Simulation summary

1. monoclinic Mn2Te3Se (Pm): r2SCAN+rVV10 energy above the ground-state hull 42 meV per atom, cohesive energy (E_coh) 3.33 eV per atom, D(EF) 0.41 per eV per atom, Sommerfeld constant without mass enhancement 5.76 mJ/(mol K²), density 6.35 g/cm3, formation enthalpy with spin-orbit coupling -0.476 eV per atom
2. tetragonal Mg2Co5SiB2 (P4/mbm): DFT-r2SCAN energy above the ground-state hull 0.0 meV per atom, cohesive energy (E_coh) 4.69 eV per atom, D(EF) 0.22 per eV per atom, Sommerfeld constant without mass enhancement 5.2 mJ/(mol K²), density 6.42 g/cm3
3. orthorhombic Co-Pt compound Co3Pt (Pmmn): DFT-r2SCAN energy above the ground-state hull 21 meV per atom, cohesive energy (E_coh) 5.06 eV per atom, D(EF) 0.51 per eV per atom, Sommerfeld constant without mass enhancement 4.80 mJ/(mol K²), density 12.87 g/cm3, formation enthalpy with spin-orbit coupling -0.092 eV per atom
4. orthorhombic Ba3LaY2Cu6O14 (Fmm2): DFT-r2SCAN energy above the ground-state hull 13 meV per atom, cohesive energy (E_coh) 5.29 eV per atom, D(EF) 0.06 per eV per atom, Sommerfeld constant without mass enhancement 3.6 mJ/(mol K²), density 6.50 g/cm3